Calculated properties

PtCu6 (R-3) was studied in r²SCAN, where its volume of the conventional unit cell (hexagonal axes, 21 atoms) equals 253.9 Å³.
cubic nickel oxide (Fm-3m) was studied in MS2, where its conventional cell volume equals 72.08 Å³ and its number of formula units Z equals 4.
Within HSE06, orthorhombic Nb5Tl (Cmmm) is found to have a conventional cell volume (12 atoms) of 221.1 Å³ and a volume per atom of 18.43 Å³.
hexagonal IrLi3 (P-6m2) was studied in r2SCAN+rVV10, where its cell volume equals 60.24 Å³, its number of atoms in the cell equals 4 and its volume per atom equals 15.06 Å³.
Within r²SCAN, α′-Ag3In (Pm-3m) is found to have a volume of the conventional unit cell of 73.33 Å³ and a number of formula units Z of 1.
Within r²SCAN, rhombohedral CaCuMnSe4Zn (R3m) is found to have a cell volume V (hexagonal axes) of 564.2 Å³ and a number of formula units Z of 3.
Within SevenNet-l3i5 (machine-learned potential), trigonal AsGa2InN2 (P3m1) is found to have a unit cell volume (6 atoms) of 100.5 Å³ and a volume per atom of 16.75 Å³.
Within r2SCAN+D4, RhO(OH) (R3m) is found to have a unit-cell volume (hexagonal axes, Z = 3) of 110.3 Å³.
rock-salt sodium chloride was studied in PET-OMat-S (machine-learned potential), where its unit cell volume (8 atoms) equals 184.7 Å³.
Y2PdAs2 (P63mc) was studied in GGA-PBEsol, where its unit-cell volume equals 211.6 Å³ and its number of atoms in the cell equals 10.
orthorhombic Co2Mn3Ni7 (Pmmm) was studied in PET-OMat-S (machine-learned potential), where its unit cell volume equals 134.7 Å³, its number of formula units Z equals 1 and its volume per atom equals 11.23 Å³.
Within GGA-PBE, Sr4HgSn2 (R-3m) is found to have a unit cell volume (hexagonal axes, 21 atoms) of 788.8 Å³ and a volume per atom of 37.56 Å³.
Within PET-MAD-S 1.6 (machine-learned potential), rhombohedral CaGeTe2 (R-3m) is found to have a cell volume (hexagonal axes, Z = 3) of 360.0 Å³.
Within GGA-PBEsol, monoclinic Ag3AuGa2La2Mg2 (C2) is found to have a unit-cell volume (Z = 2) of 431.8 Å³.
Within r²SCAN, tetragonal CrGa2Ru4Sc (P4/mmm) is found to have a unit-cell volume (Z = 1) of 111.4 Å³ and a volume per atom of 13.93 Å³.
Within SevenNet-l3i5 (machine-learned potential), hexagonal Na6OSi (P-6m2) is found to have a unit cell volume (8 atoms) of 180.3 Å³ and a volume per atom of 22.54 Å³.